Simulation summary

optB86b-vdW gives hexagonal AlPdTi (P-62m, No. 189) a conventional cell volume (Z = 3) of 139.0 Å³.
MACE-MPA-0+D3(BJ) (machine-learned potential) gives ZnSiO3 (C2/m) a volume of the unit cell (20 atoms) of 205.3 Å³ and a volume per atom of 10.26 Å³.